Within MACE-MPA-0 (machine-learned potential), Nb$_3$CN$_2$ (space group P2$_1$, No. 4) is found to have a conventional cell volume (Z = 2) of 131.8 Å³ and a volume per atom of 10.98 Å³.
Within DFT-PBEsol, Ru$_3$MoSi$_4$ (space group P$\bar{6}$m2, No. 187) is found to have a conventional cell volume of 107.4 Å³ and a number of atoms in the cell of 8.
HfAl$_2$Sr$_2$O$_7$ (space group P$\bar{4}$2$_1$m, No. 113) was studied in DFT-r2SCAN, where its conventional cell volume equals 357.1 Å³, its number of formula units Z equals 2 and its volume per atom equals 14.88 Å³.
Within DFT-r2SCAN, Pd$_2$Y$_3$Ge$_3$ (space group Cmcm, No. 63) is found to have a conventional cell volume of 653.8 Å³ and a number of atoms in the cell of 32.
Zn$_3$Mg$_2$S$_5$ (space group R3m, No. 160) was studied in CHGNet 0.3.0 (machine-learned potential), where its conventional cell volume (hexagonal axes, 30 atoms) equals 640.9 Å³.
Within optB86b-vdW, Cd$_3$MgS$_2$Se$_2$ (space group R3m, No. 160) is found to have a conventional cell volume (hexagonal axes) of 635.7 Å³ and a number of formula units Z of 3.
MoAl$_2$Ba$_3$O$_9$ (space group P$\bar{3}$m1, No. 164) was studied in DFT-PBEsol, where its conventional cell volume equals 182.2 Å³ and its number of atoms in the cell equals 15.
Within DFT-r2SCAN, Hf$_4$MgB$_6$ (space group P$\bar{6}$m2, No. 187) is found to have a conventional cell volume of 134.4 Å³ and a number of atoms in the cell of 11.
Mo$_4$Se$_7$S (space group R3m, No. 160) was studied in MACE-MPA-0+D3(BJ) (machine-learned potential), where its conventional cell volume (hexagonal axes, 36 atoms) equals 713.1 Å³.
Within DFT-PBEsol, ZnPt$_5$Rh$_4$ (space group P4/mmm, No. 123) is found to have a conventional cell volume (Z = 1) of 142.1 Å³.
Within DFT-r2SCAN, MnNi6Cu5 (space group P2/m) is found to have a conventional cell volume (Z = 1) of 133.0 Å³.
Within r2SCAN+rVV10, SnCdNa$_2$Cl$_6$ (space group R3, No. 146) is found to have a conventional cell volume (hexagonal axes, 30 atoms) of 769.5 Å³.